Formula	Symmetry	Case	Functional	Remark	Result
NaPuWO4(SeO4)	I-4	-	r²SCAN	-	abs(m_spin) on Pu (SOC) 4.30 μ_B; total spin moment (SOC included) 4.87 μB per formula unit
silver nickel manganese oxide Ag2NiMnO4	P2/m	-	GW (G₀W₀@r2SCAN)	-	quasi-particle pole strength at the valence band top 0.69; quasi-particle pole strength at the conduction band bottom 0.71
scandium tin oxide Sc4SnO	C2/c	-	r²SCAN	-	imaginary part of the interband dielectric function at 3 eV 11; imaginary part of the interband dielectric function at 5 eV 7.9
Mn-Co-Al compound MnCoAl	I4mm	constrained to the MnCoGa lattice	PBEsol+SOC	-	net magnetization 1.3 μB per atom
α-quartz SiO2	P3221	F_{i}–H_{i}	r²SCAN	F_i can rearrange into a lower defect	binding energy of the complex (F_{i}⁰ + H_{i}⁺ -> (F_{i}–H_{i})⁺, positive means attraction) 0.64 eV; binding energy of the complex (F_{i}⁻ + H_{i}⁺ -> (F_{i}–H_{i})⁰, positive means attraction) 2.31 eV; binding energy of the complex (F_{i}⁻ + H_{i}⁻ -> (F_{i}–H_{i})²⁻, positive means attraction) -0.44 eV
Hf-Co-Au compound Hf5Co2Au	I4/mcm	neutral Hf_{i} center, 32-atom cell, μi = μi(pure element)	SevenNet-l3i5 (machine-learned potential)	-	formation energy E_f 2.0 eV
L12 VPd3	-	+2.25% uniaxial deformation along [111]	PET-OMat-S (machine-learned potential)	not the ground state	frequency of the lowest Γ-point optical mode (negative values denote imaginary frequencies) 119.1 1/cm
iridium copper boride Ir2CuB2	I4/mmm	-	r²SCAN	-	⟨q_Bader⟩(Ir) -0.53 e; ⟨q_Bader⟩(Cu) 0.15 e; ⟨q_Bader⟩(B) 0.46 e